1. Ti2CN (P-6m2): r2SCAN volume of the unit cell (4 atoms) 46.12 Å³
2. tetragonal LaOsSi3 (I4mm): r2SCAN unit-cell volume 183.6 Å³, number of formula units Z 2
3. tetragonal Pb2OS (P-4m2): LDA conventional cell volume 86.06 Å³, number of atoms in the cell 4
4. cubic BaSrZrTiO6 (F-43m): r2SCAN cell volume 535.8 Å³, number of formula units Z 4
5. orthorhombic Sc3HfP (Pbcm): r2SCAN cell volume V 425.0 Å³, number of atoms in the cell 20
6. H4NF (P-43m): rVV10 volume of the conventional unit cell (6 atoms) 35.16 Å³
7. Al2B3N4P (Imm2): PBEsol cell volume V 174.9 Å³, number of atoms in the cell 20
8. rhombohedral InAlPBi (R3m): PBEsol unit cell volume (hexagonal axes, 12 atoms) 341.2 Å³
9. hexagonal HfNb2 (P-6m2): vdW-DF3-opt1 cell volume 56.68 Å³, number of formula units Z 1, volume per atom 18.89 Å³
10. hexagonal Mn3Sn (P6_3/mmc): PBE unit-cell volume 110.9 Å³, number of formula units Z 2
11. orthorhombic Ta2IrCo3Ni2 (Cmmm): PBEsol volume of the conventional unit cell 196.3 Å³, number of atoms in the cell 16
12. monoclinic Sr2AgAuPSb (Cm): HSE12s conventional cell volume (24 atoms) 624.8 Å³
13. rhombohedral Hf2(OH)2C (R-3m): r²SCAN+D4 unit cell volume (hexagonal axes, Z = 3) 210.8 Å³
14. hcp cobalt: PBEsol cell volume 20.63 Å³, number of atoms in the cell 2
15. YMg3Ni (P21/m): r²SCAN+rVV10 volume of the unit cell (Z = 2) 210.3 Å³
16. Ca3Tm2Ge3O12 (Ia-3d): r2SCAN unit-cell volume (160 atoms) 2064 Å³
17. tetragonal Ca2ScPt4Ge3 (P-4m2): r2SCAN unit cell volume (10 atoms) 191.5 Å³
18. orthorhombic Ni4In6BiSb (Amm2): r2SCAN unit-cell volume (Z = 2) 453.6 Å³, volume per atom 18.90 Å³
19. ZrTiO4 (P-3m1): PBE+D3(BJ) unit cell volume (6 atoms) 77.46 Å³
20. monoclinic Co2Ni3Si10 (C2/m): PET-OMat-S (machine-learned potential) volume of the conventional unit cell (30 atoms) 390.2 Å³
21. KPdCrF6 (F-43m): r²SCAN+U+rVV10 unit-cell volume (36 atoms) 532.4 Å³
22. hexagonal NbMoSi (P-62m): r2SCAN conventional cell volume 138.3 Å³, number of formula units Z 3
23. orthorhombic Y11Ga20SbO48 (F222): r²SCANh cell volume V 3686 Å³, number of atoms in the cell 320, volume per atom 11.52 Å³
24. cubic hafnium oxide (Fm-3m): PBE unit cell volume 130.9 Å³, number of atoms in the cell 12